Boltzmann equation in r2SCAN+rVV10 predicts that CaNpO4 (No. 12) (remark: without scattering by spins) has a max/min LTC anisotropy at 300 K (DFT-r2SCAN + BTE) of 1.64, a lowest directional κ_L at 300 K (r2SCAN, phonon BTE) of 8.06 W m⁻¹ K⁻¹ and an average κ_lat (r2SCAN+vdW, 300 K) of 9.91 W m⁻¹ K⁻¹.
MVS gives the neutral Pt_{Ga} defect (site 2 of 3) in Ba2Pt3PdGa4 (No. 21) (30-atom cell) an electronic density of states near the Fermi level (within about 0.4 eV) of 0.484 states/eV per atom.
r2SCAN+U predicts that VSb3(PO4)6 (No. 1) has a modulus of rigidity of 49.4 GPa, an E of 119 GPa, a transverse contraction ratio of 0.21, a crystal density of 3.68 g/cm^3, a bulk modulus of elasticity of 67.5 GPa and an elastic anisotropy index Aᵁ of 0.51.
rVV10 gives SiBiSe3 (R-3) a single-crystal elastic constant C13 of 15.15 GPa, a single-crystal elastic constant C33 of 32.26 GPa, a single-crystal elastic constant C44 of 10.14 GPa and a Hill-averaged Poisson ratio of 0.290.
DFT-HSE06 gives Li2NdCuOSeS (No. 59) (remark: 4f levels left out) a calculated minimum vertical gap between the valence and conduction bands of 3.08 eV.
r2SCAN+rVV10 with HSE06 band edges gives the Se_{i} defect in Y2Se3 (No. 70) (in the growth that favours it most) (remark: further charges may be stable) a defect formation energy with E_F halfway between the VBM and CBM of 1.10 eV.
r2SCAN+SOC predicts that free holes in WTeO6 (No. 148) has a (PF/τ)_max (300 K) of 20 ×10¹⁰ W/(m K² s), a (PF/τ)_max (600 K) of 41 ×10¹⁰ W/(m K² s) and a (PF/τ)_max (900 K) of 53 ×10¹⁰ W/(m K² s).
DFT-HSE06 predicts that NaAm3Ti2Sb2O14 (No. 12) has a calculated bandgap of 2.17 eV.
DFT-HSE06 predicts that the Mg_{Ca} defect in α-CaF2 has an E(0/-2) - E_VBM of 9.27 eV and an E_CBM - E(0/-2) of 0.17 eV.
DFT-r2SCAN predicts that AlN (10-10) contacted by VNi3 has a γ_int of 2.15 J m⁻².
r2SCAN+rVV10 predicts that Tl2CeAg2Te4 (No. 12) has a cell volume per atom of 30.3 A^3/atom.
r2SCAN+rVV10 gives Na2Cd3Cl8 (C2/m) a distance to the convex hull of 16 meV atom⁻¹, a cohesive energy of 2.92 eV/atom and a crystal density of 3.36 g/cm^3.
DFT-r2SCAN gives Sc8CSe3S4 (R-3m) a Sc 3d projected DOS at the Fermi level (states/eV per Sc atom) of 0.76, a C 2p projected DOS at the Fermi level (states/eV per C atom) of 0.045, a Se 4p projected DOS at the Fermi level (states/eV per Se atom) of 0.064 and a S 3p projected DOS at the Fermi level (states/eV per S atom) of 0.059.
r2SCAN+rVV10 gives orthorhombic YAlO3 (100)/ferroelectric orthorhombic ZrO2 (110) an interface separation energy of 2.54 J m⁻², a closest atomic contact across the interface of 1.93 Å and an interfacial dipole energy of 1.27 eV.
DFT-r2SCAN gives Ti6AuAs2 (No. 189) an imaginary part of the dielectric constant due to interband transitions at 0.5 eV of 55, an imaginary part of the dielectric constant due to interband transitions at 0.75 eV of 39, an imaginary part of the dielectric constant due to interband transitions at 1 eV of 36, an imaginary part of the dielectric constant due to interband transitions at 1.25 eV of 40, an imaginary part of the dielectric constant due to interband transitions at 1.5 eV of 34 and an imaginary part of the dielectric constant due to interband transitions at 2 eV of 21.
DFT-r2SCAN predicts that NaLi3Cl2I2 (No. 5) has a lowest q = 0 optical phonon frequency ν_opt (minus sign if imaginary) of 50.13 cm^-1, a relative permittivity ε_r (electronic contribution, averaged over directions) of 2.703 and a direction-averaged n(0) of 1.644.
r2SCAN+SOC predicts that free holes in HoCuPb (No. 186) (remark: The undoped crystal's own electrons and holes change the coefficient by 10 μV/K or more up to 10²⁰ per cm³ at 300 K, up to 10²⁰ at 600 K and up to 10²¹ at 900 K, and the second set's often at heavier doping and lower temperature too. Those values, of which some even have their sign reversed, hang on the overlap, and on giving electrons and holes the same relaxation time. r2SCAN can close a real gap. In the DFT code and without spin-orbit coupling, HSE06 gives these bands no gap) has a (PF/τ)_max (300 K) of 0.21 ×10¹⁰ W/(m K² s), a (PF/τ)_max (600 K) of 0.55 ×10¹⁰ W/(m K² s) and a (PF/τ)_max (900 K) of 0.67 ×10¹⁰ W/(m K² s).
Boltzmann equation in r2SCAN, with Ga's mass set to 27 predicts that GaAl(BO3)2 (R-3) (temperature: 300, grain: 20, mass of: Ga, mass: 27.0) has an off-diagonal share of the phonon thermal conductivity at 300 K from r2SCAN Boltzmann transport with one atomic species assigned a different mass of 1.35 %, a Γ_4ph/Γ_total of heat-carrying phonons at 300 K (r2SCAN, BTE, mass of one element changed) of 3.5 %, a mean free path above which phonons carry half of the heat at 300 K (Boltzmann transport equation, r²SCAN, altered mass for one element) of 31.9 nm, a κ_L along a at 300 K (BTE, r2SCAN, one element's mass modified) of 34.36 W m⁻¹ K⁻¹, a b-axis lattice thermal conductivity at 300 K (BTE, r2SCAN) with the atomic mass of one element changed of 34.36 W m⁻¹ K⁻¹ and a κ_ph ∥ c (300 K, phonon BTE, DFT-r2SCAN, modified mass for one element) of 32.17 W m⁻¹ K⁻¹.
DFT-PBEsol gives MgZn2SeTe2 (No. 44) (remark: doubtful) a static relative permittivity of 10.1.
r2SCAN+rVV10 with HSE06 band edges predicts that a vanadium substitutional on Ti in RbTi2Br9 (No. 13) has a photoluminescence linewidth at 300 K for recombination of a valence-band hole with the defect in charge state -1 of 0.35 eV.
HSE06+SOC predicts that SrCaZnP2 (No. 36) has a thermopower S (undoped, T = 600 K) of 72 uV/K.
r2SCAN+SOC predicts that holes in Ca2InSbO6 (P21/c) (remark: The holes are so heavy that they may hop rather than move in bands, which the calculation assumes) has a Seebeck coefficient S at T = 300 K and doping concentration 1e+18 cm⁻³ of 734 uV/K, a Seebeck coefficient S at T = 300 K and doping concentration 1e+19 cm⁻³ of 536 uV/K, a Seebeck coefficient S at T = 300 K and doping concentration 1e+20 cm⁻³ of 339 uV/K and a Seebeck coefficient S at T = 300 K and doping concentration 1e+21 cm⁻³ of 155 uV/K.
DFT-r2SCAN predicts that SrCaZn2 (No. 123) has an unscreened Drude plasma frequency ħω_p of 5.31 eV, a lowest volume plasmon energy E_p of 9.46 eV, a plasmonic FOM (−Re ε/Im ε) at 633 nm of 0.37, a solar energy absorption of an opaque layer of 31 %, a visible transmittance T_vis at a film thickness of 10 nm of 36 % and a spectral width of the indefinite-permittivity range of 0.00 eV.
DFT-r2SCAN gives Eu5Pd2 (No. 15) an enthalpy of formation of -0.47 eV/atom.